DFT results

## NaPbMoF6 in P-31c
r2SCAN+U results
magnetic moment: 0.33 μB/atom

## ScInCrF6 in C2
r2SCAN+U results
magnetic moment: 0.44 μB/atom

## Ba12Cu5In in Immm
r2SCAN meta-GGA results
magnetic moment: 0.03 μB/atom

## MnFeZn2 in Fm-3m
r2SCAN meta-GGA results
magnetic moment: 1.56 μB/atom

## Co5Ni3 in Pn-3m
r2SCAN meta-GGA results
magnetic moment: 1.46 μB/atom

## LiAlGe2As4 in I-4
r2SCAN+rVV10 results
magnetic moment: 0.00 μB/atom

## BaPtPuO6 in P-31c
r2SCAN meta-GGA results
magnetic moment: 0.22 μB/atom

## BiMg2Se3F in C2/m
r2SCAN+rVV10 results
magnetic moment: 0.00 μB/atom

## Eu3Ag2 in R-3
r2SCAN meta-GGA results
magnetic moment: 4.49 μB/atom

## CoPtPdCu in P4mm, spins 120° spiral
rev-vdW-DF2 results
magnetic moment: 0.00 μB/atom

## CaPb4Te5 in C2/m
r2SCAN+rVV10 results
magnetic moment: 0.00 μB/atom

## CeCoOs in Imma
r2SCAN meta-GGA results
magnetic moment: 0.25 μB/atom

## TiNb3O in P4/nmm
DFT (PBEsol) results
magnetic moment: 0.00 μB/atom

## GdGa3O6 in R3, +2.4% uniaxial strain along [0001]
LDA+U results
magnetic moment: 0.70 μB/atom

## Hf2In in P63/mmc
r2SCAN meta-GGA results
magnetic moment: 0.00 μB/atom

## Ba2CeUAs4 in P2/m
r2SCAN+rVV10 results
magnetic moment: 0.00 μB/atom